First-principles data

ordered CdSe0.75S0.25 in R3m, rhombohedral
functional: r2SCAN
κL along a at 300 K (BTE, r2SCAN): 6.02 W/m·K
lattice contribution to the thermal conductivity along b at 300 K (Boltzmann transport, r2SCAN meta-GGA): 6.02 W/m·K
lattice thermal conductivity κL in the c direction at 300 K from the phonon BTE with the r2SCAN functional: 6.11 W/m·K
thermal-conductivity-weighted median phonon mean free path at 300 K from r2SCAN BTE calculations: 130.5 nm
Tr(κL)/3 of the isotopically pure material at 300 K (BTE, r2SCAN functional): 6.17 W/m·K
proportion of heat-carrying phonon scattering due to four-phonon interactions in an r2SCAN BTE calculation at 300 K: 38.0 %